| crystal | symmetry | functional | remark | energy of mixing from CaHOF and ZnHOF in the R3m structure [meV/atom] |
|---|---|---|---|---|
| CaZn$_{2}$H$_{3}$O$_{3}$F$_{3}$ | Cm | HSE06 | doubtful: it includes the strain energy of another functional's geometry | 6.248 |